Simulation summary

At the r2SCAN level, WTaCN [No. 25] shows a formation energy of -0.73 eV atom⁻¹.